DFT results

At the r²SCAN level, Ti3FeLi2O8(0001) [#160] shows a surface energy γ of 0.54 J/m2. According to MACE-MPA-0 (machine-learned potential), BiCaS2Cl(100) [#12] (13.2 Å thick film) has a surface energy γ of 0.28 J/m2. According to r²SCAN, β-cadmium diphosphide(101) (top layer Cd (out of CdP), then P (out of CdP) and P) has a surface energy γ of 0.73 J/m2. According to HSE, the (110) surface of Hf4MnRh3 [P4/mmm] (11.4 Å film) (remark: doubtful: it includes the strain energy of another functional's geometry) has a surface energy γ of 1.83 J/m2. According to r2SCAN+rVV10, Bi2InRb3(010) [#72] has a surface energy γ of 0.19 J/m2. According to r²SCAN, the (331) surface of ScZnIn [F-43m] has a surface energy γ of 1.35 J/m2. At the PET-MAD-S 1.6 (machine-learned potential) level, Ru3V(10-10) [#194] (4.7 Å thick film) shows a surface energy γ of 2.71 J/m2. At the MEAM (force field) level, Co7Ti6(10-11) [#166] (8.1 Å thick film) shows a surface energy γ of 2.74 J/m2. According to r2SCAN+rVV10, CoBiTe(110) [#198] (non-spin-polarized) (remark: may be polar) has a surface energy γ of 0.96 J/m2. At the r2SCAN+rVV10 level, the (001) surface of Cs2P3 [Fmmm] (ending in half a plane of Cs over P) (remark: The ionisation energy lies outside the usual range, so it may be wrong) shows a surface energy γ of 0.32 J/m2. According to LDA, GaIn5Y6(100) [#65] (7.8 Å thick film) (remark: doubtful: it includes the strain energy of another functional's geometry) has a surface energy γ of 1.18 J/m2. At the r²SCAN level, Fe3MnNb2(11-22) [#194] shows a surface energy γ of 2.57 J/m2. According to r2SCAN+SOC, the (101) surface of BaAlGeF [P4/nmm] (15.5 Å film) (remark: doubtful: it includes the strain energy of another functional's geometry) has a surface energy γ of 0.71 J/m2. According to r²SCAN, Mn3Cu2Se4(211) [#215] has a surface energy γ of 0.47 J/m2. At the r²SCAN level, the (11-1) surface of FeSbS [P21/c] (no spin) shows a surface energy γ of 1.15 J/m2. At the r2SCAN+rVV10 level, MoBeN2(0001) [#186] (remark: may be polar) shows a surface energy γ of 2.98 J/m2. According to r2SCAN+rVV10, Cd3MgTe4(001) [#121] (top layer a half layer of Cd, then 2 Te) has a surface energy γ of 0.46 J/m2. According to r²SCAN, the (210) surface of K2RuSnH6 [Fm-3m] (remark: perhaps lowered by a distortion) has a surface energy γ of 0.20 J/m2. At the vdW-DF-C09 level, Zn5Au(10-10) [#189] (12.4 Å thick film) (remark: doubtful: it includes the strain energy of another functional's geometry) shows a surface energy γ of 1.79 J/m2. At the r²SCAN level, the (010) surface of Mn2CoB2 [Cmmm] shows a surface energy γ of 2.78 J/m2. At the r²SCAN level, Fe4GeAs3(101) [#6] shows a surface energy γ of 1.01 J/m2. According to r2SCAN+rVV10, the (010) surface of K3NbS4 [Pnma] (ending in K over S) has a surface energy γ of 0.32 J/m2. According to r2SCAN+SOC, InMg5(10-10) [#155] (9.5 Å thick film) (remark: doubtful: it includes the strain energy of another functional's geometry) has a surface energy γ of 0.74 J/m2. At the r²SCAN level, Th5As4Se(010) [#71] shows a surface energy γ of 0.84 J/m2. At the r2SCAN+U level, SrMnC2O6(10-14) [#148] (top layer O, then O and SrMnC2O2) shows a surface energy γ of 0.45 J/m2. At the r2SCAN+rVV10 level, chalcopyrite zinc silicon diarsenide(110) shows a surface energy γ of 0.91 J/m2. According to r2SCAN+rVV10, ScCdRbTe3(011) [#63] has a surface energy γ of 0.40 J/m2. At the r²SCAN level, SnCs4O4(021) [#15] shows a surface energy γ of 0.21 J/m2. According to r²SCAN, RuNiW2(001) [#59] (non-spin-polarized) has a surface energy γ of 2.59 J/m2. At the GGA-PBEsol level, La3Ca2Ge3(11-20) [#193] shows a surface energy γ of 0.94 J/m2. At the r²SCAN level, Ga2Au2ZrHf(20-23) [#187] shows a surface energy γ of 1.76 J/m2. At the r²SCAN level, Mg2Sr6N(111) [#225] (top layer Mg, then 3 Sr) shows a surface energy γ of 0.46 J/m2.